Computed values

With PET-OMat-S (machine-learned potential), we obtain for trigonal Al1 Ga4 In1 N6 (P3m1, #156) a unit-cell volume (Z = 1) of 146.9 Å³.
With PET-OMAD-S (machine-learned potential), we obtain for Pb4SSe3 (P4/mmm) a unit cell volume of 222.2 Å³ and a number of formula units Z of 1.